InGa7N8 (Cm), N self-interstitial by r2SCAN with HSE06 band edges -> (3+/2+) triple donor level below the conduction band 2.61 eV, (0/-) acceptor level above the valence band 2.44 eV, (0/-) acceptor level below the conduction band 0.26 eV
Ca2BiGaO6 (P2_1/c), La atom occupying a Ca lattice site by r2SCAN with HSE06 band edges (remark: further charges may be stable) -> (+/0) donor level below the conduction band 0.02 eV